Simulation summary

[r2SCAN] SrPt₂In [Pmma, No. 51]: hull distance = 95 meV atom⁻¹, cohesion energy = 4.66 eV per atom, Fermi-level density of states = 0.46 per eV per atom, unenhanced Sommerfeld coefficient γ = 4.36 mJ/(mol K²), D_calc = 10.82 g/cm3, formation energy E_f calculated with spin–orbit coupling (SOC) = -0.736 eV per atom
[PBEsol+DMFT] CoPtNi₂Al₄ [P4mm, No. 99]: electronic heat capacity coefficient = 16.496 mJ/(mol K²)
[r2SCAN] Sc7Si2Te2 [Imm2]: hull distance = 35 meV atom⁻¹, cohesion energy = 4.69 eV per atom, Fermi-level density of states = 0.59 per eV per atom, unenhanced Sommerfeld coefficient γ = 15.4 mJ/(mol K²), D_calc = 4.26 g/cm3, formation energy E_f calculated with spin–orbit coupling (SOC) = -0.863 eV per atom
[r2SCAN] AgAuTe [F-43m]: hull distance = 91 meV atom⁻¹, cohesion energy = 2.86 eV per atom, Fermi-level density of states = 0.05 per eV per atom, unenhanced Sommerfeld coefficient γ = 0.33 mJ/(mol K²), D_calc = 10.02 g/cm3, formation energy E_f calculated with spin–orbit coupling (SOC) = -0.005 eV per atom
[r2SCAN] LaFeNi₄ [P6̄m2, No. 187]: hull distance = 46 meV atom⁻¹, cohesion energy = 4.70 eV per atom, Fermi-level density of states = 0.66 per eV per atom, unenhanced Sommerfeld coefficient γ = 9.42 mJ/(mol K²), D_calc = 8.27 g/cm3
[r2SCAN] In₂Sn [C2/m, No. 12]: cohesion energy = 2.64 eV per atom, Fermi-level density of states = 0.44 per eV per atom, unenhanced Sommerfeld coefficient γ = 3.12 mJ/(mol K²), D_calc = 7.05 g/cm3, formation energy E_f calculated with spin–orbit coupling (SOC) = 0.048 eV per atom
[PBEsol+DMFT] Co₂PdAl₃ [P3̄m1, No. 164]: electronic heat capacity coefficient = 22.350 mJ/(mol K²)
[r2SCAN] TaCrIr₂ [I4/mmm, No. 139]: hull distance = 40 meV atom⁻¹, cohesion energy = 6.93 eV per atom, Fermi-level density of states = 0.68 per eV per atom, unenhanced Sommerfeld coefficient γ = 6.44 mJ/(mol K²), D_calc = 17.16 g/cm3, formation energy E_f calculated with spin–orbit coupling (SOC) = -0.509 eV per atom
[r2SCAN] YRuCu [Imma]: hull distance = 0.0 meV atom⁻¹, cohesion energy = 5.05 eV per atom, Fermi-level density of states = 0.56 per eV per atom, unenhanced Sommerfeld coefficient γ = 3.99 mJ/(mol K²), D_calc = 8.27 g/cm3
[a learned potential, harmonic, at constant volume, on a structure that the potential relaxed and DFT didn't] TiGeF₆ [Cc, No. 9]: harmonic heat capacity at 298 K by a learned potential = 164.8 J/(mol K)
[PBEsol+DMFT] Zr₃Ti₃CuSe₂ [P6̄2m, No. 189]: electronic heat capacity coefficient = 13.221 mJ/(mol K²)
[r2SCAN] niobium germanium carbide MAX phase (Nb2GeC): hull distance = 0.0 meV atom⁻¹, cohesion energy = 6.69 eV per atom, Fermi-level density of states = 0.33 per eV per atom, unenhanced Sommerfeld coefficient γ = 3.08 mJ/(mol K²), D_calc = 7.82 g/cm3; vs observed: density 7.7 g/cm³ (theoretical density from lattice parameters)
[r2SCAN] Dy3Au3Sb4 [I-43d]: CV at 50 K = 132 J/(mol K), CV at 100 K = 206 J/(mol K), CV at 200 K = 237 J/(mol K), CV at 298 K = 244 J/(mol K), CV at 600 K = 248 J/(mol K), CV at 1000 K = 249 J/(mol K)
[r2SCAN] Cu2BS3 [Cc]: lattice vibrational entropy at 50 K = 11.4 J/(mol K), lattice vibrational entropy at 100 K = 39.6 J/(mol K), lattice vibrational entropy at 200 K = 96.0 J/(mol K), lattice vibrational entropy at 298 K = 141.6 J/(mol K), lattice vibrational entropy at 600 K = 235.8 J/(mol K), lattice vibrational entropy at 1000 K = 309.6 J/(mol K)
[r2SCAN] La2RuZnC [P4/mmm]: hull distance = 65 meV atom⁻¹, cohesion energy = 4.97 eV per atom, Fermi-level density of states = 0.45 per eV per atom, unenhanced Sommerfeld coefficient γ = 5.25 mJ/(mol K²), D_calc = 6.83 g/cm3
[r²SCAN, harmonic] Hf3N4 [R-3m]: upper-to-lower edge frequency ratio of the lowest phonon band gap (r2SCAN, 1 if no gap) = 1.02, r2SCAN-calculated energy of zero-point motion = 67.4 meV atom⁻¹, vibrational entropy S_vib at 298 K (r2SCAN) = 153.3 J/(mol K)
[r²SCAN+rVV10] a-AlSiOxNy (Al:Si = 62:38, O:N = 57:43) (remark: a learned potential made the glass): vibrational entropy at 300 K = 1.48 k_B per atom, phonon zero-point energy = 98.9 meV atom⁻¹
[r2SCAN] Co₂ZrGe [Fm3̄m, No. 225]: hull distance = 87 meV atom⁻¹, cohesion energy = 5.18 eV per atom, Fermi-level density of states = 0.18 per eV per atom, unenhanced Sommerfeld coefficient γ = 1.72 mJ/(mol K²), D_calc = 8.51 g/cm3
[r2SCAN] CaAgZn [Pnma, No. 62]: hull distance = 0.0 meV atom⁻¹, cohesion energy = 2.44 eV per atom, Fermi-level density of states = 0.55 per eV per atom, unenhanced Sommerfeld coefficient γ = 3.90 mJ/(mol K²), D_calc = 5.42 g/cm3
[r²SCAN+U] SrNiPuO₆ [C2/c, No. 15]: CV at 50 K = 32.4 J/(mol K), CV at 100 K = 78.3 J/(mol K), CV at 200 K = 144.0 J/(mol K), CV at 298 K = 177.3 J/(mol K), CV at 600 K = 210.6 J/(mol K), CV at 1000 K = 218.7 J/(mol K)
[PBEsol+DMFT] Co2Pt4AuCu [P4mm]: electronic heat capacity coefficient = 108.40 mJ/(mol K²)
[r2SCAN] Ca2Fe3Al9 [C2/c]: hull distance = 97 meV atom⁻¹, cohesion energy = 3.82 eV per atom, Fermi-level density of states = 0.48 per eV per atom, unenhanced Sommerfeld coefficient γ = 15.8 mJ/(mol K²), D_calc = 3.47 g/cm3
[r2SCAN] Gd₃GaO₆ [Cmc2₁, No. 36]: lattice vibrational entropy at 50 K = 16 J/(mol K), lattice vibrational entropy at 100 K = 59 J/(mol K), lattice vibrational entropy at 200 K = 148 J/(mol K), lattice vibrational entropy at 298 K = 221 J/(mol K), lattice vibrational entropy at 600 K = 376 J/(mol K), lattice vibrational entropy at 1000 K = 498 J/(mol K)
[PBEsol+DMFT] Ti2W2C3 [C2/m], (001) surface, 5.1 Å film: electronic heat capacity coefficient = 12.971 mJ/(mol K²)
[r2SCAN] Gd5O4(SeO3)2Br3 [C2/m]: lattice vibrational entropy at 50 K = 70 J/(mol K), lattice vibrational entropy at 100 K = 194 J/(mol K), lattice vibrational entropy at 200 K = 400 J/(mol K), lattice vibrational entropy at 298 K = 554 J/(mol K), lattice vibrational entropy at 600 K = 868 J/(mol K), lattice vibrational entropy at 1000 K = 1114 J/(mol K)
[r2SCAN] Ta5GaB2 [I4/mcm]: hull distance = 19 meV atom⁻¹, cohesion energy = 7.45 eV per atom, Fermi-level density of states = 0.41 per eV per atom, unenhanced Sommerfeld coefficient γ = 7.68 mJ/(mol K²), D_calc = 14.5 g/cm3, formation energy E_f calculated with spin–orbit coupling (SOC) = -0.578 eV per atom
[r²SCAN+U] MgV₂O₄ [I4₁/a, No. 88]: CV at 50 K = 7.7 J/(mol K), CV at 100 K = 35.0 J/(mol K), CV at 200 K = 94.5 J/(mol K), CV at 298 K = 127.4 J/(mol K), CV at 600 K = 160.3 J/(mol K), CV at 1000 K = 169.4 J/(mol K)
[r2SCAN] SrZrRh [P4/nmm]: hull distance = 103 meV atom⁻¹, cohesion energy = 4.79 eV per atom, Fermi-level density of states = 1.07 per eV per atom, unenhanced Sommerfeld coefficient γ = 7.59 mJ/(mol K²), D_calc = 5.77 g/cm3
[r2SCAN] YPd₅Si₂ [Immm, No. 71]: hull distance = 65 meV atom⁻¹, cohesion energy = 5.05 eV per atom, Fermi-level density of states = 0.38 per eV per atom, unenhanced Sommerfeld coefficient γ = 7.20 mJ/(mol K²), D_calc = 8.61 g/cm3
[r2SCAN] V4CN [P21/c]: hull distance = 0.0 meV atom⁻¹, cohesion energy = 6.02 eV per atom, Fermi-level density of states = 0.53 per eV per atom, unenhanced Sommerfeld coefficient γ = 7.50 mJ/(mol K²), D_calc = 6.05 g/cm3
[PBEsol+DMFT] Sr₂CoGe [R3m, No. 160]: electronic heat capacity coefficient = 14.100 mJ/(mol K²)
[r²SCAN+rVV10] Rb3U3TiS8 [R-3m]: hull distance = 33 meV atom⁻¹, cohesion energy = 5.06 eV per atom, Fermi-level density of states = 0.29 per eV per atom, unenhanced Sommerfeld coefficient γ = 10.1 mJ/(mol K²), D_calc = 4.99 g/cm3, formation energy E_f calculated with spin–orbit coupling (SOC) = -1.722 eV per atom